Computed values

1. BaCuSb2 (Cmcm), 121Sb Mössbauer spectrum: r2SCAN+rVV10 average isomer shift relative to InSb -0.66 mm/s
2. monoclinic Ir1 Ni1 Sb6 (C2/m), 121Sb Mössbauer effect: r2SCAN+rVV10 average isomer shift relative to InSb -0.80 mm/s
3. monoclinic Ge1 P1 Sb1 (Pm), 121Sb Mössbauer effect: r2SCAN+rVV10 average isomer shift relative to InSb -2.65 mm/s
4. rhombohedral Fe3 Sb2 Ti2 (R3m), 121Sb Mössbauer effect: r²SCAN average isomer shift relative to InSb 3.51 mm/s
5. orthorhombic Al1 Ga1 In1 Sb3 (Imm2), 121Sb Mössbauer effect: r2SCAN+rVV10 average isomer shift relative to InSb 0.88 mm/s
6. triclinic O32 Sb7 V9 (P-1), 121Sb Mössbauer effect: r²SCAN average isomer shift relative to InSb 7.44 mm/s